Simulation summary

r2SCAN gives C2H9B3Cl2N4 (P-1) an electronic band gap at the r2SCAN level without SOC of 4.55 eV. r2SCAN predicts that C22H24N4O4Zn (P-1) has an electronic band gap at the r2SCAN level without SOC of 1.87 eV. r2SCAN gives Na6Br5Cl (C2/m) an electronic band gap at the r2SCAN level without SOC of 5.12 eV. r2SCAN predicts that KHgI (P4/nmm) has an electronic band gap at the r2SCAN level without SOC of 1.07 eV. r2SCAN predicts that TlInThCl6 (P-31c) has an electronic band gap at the r2SCAN level without SOC of 3.73 eV. r2SCAN gives K2AcNpO6 (P21/c) an electronic band gap at the r2SCAN level without SOC of 1.30 eV. r2SCAN gives Bi4V2O11 (C2) an electronic band gap at the r2SCAN level without SOC of 1.82 eV. r2SCAN gives Ti2(PO4)2(SeO4) (Cc) an electronic band gap at the r2SCAN level without SOC of 3.10 eV. r2SCAN gives HgZnS2 (Cm) an electronic band gap at the r2SCAN level without SOC of 0.90 eV. r2SCAN gives ZrSe3 (Cmcm) an electronic band gap at the r2SCAN level without SOC of 0.57 eV. When ZrSe3 (ZrSe3 type, P21/m) is measured, the optical gap is 1.2 eV (optical absorption). r2SCAN predicts that Cs2SrP2O7 (C2/c) has an electronic band gap at the r2SCAN level without SOC of 5.73 eV. r2SCAN gives Cs4Ru2OCl10 (Pbca) an electronic band gap at the r2SCAN level without SOC of 0.85 eV. r2SCAN predicts that AlSe (C2/m) has an electronic band gap at the r2SCAN level without SOC of 1.93 eV. r2SCAN gives CsSnIF2 (Pm) an electronic band gap at the r2SCAN level without SOC of 3.15 eV. r2SCAN gives YMgAlSe4 (Imma) an electronic band gap at the r2SCAN level without SOC of 1.05 eV.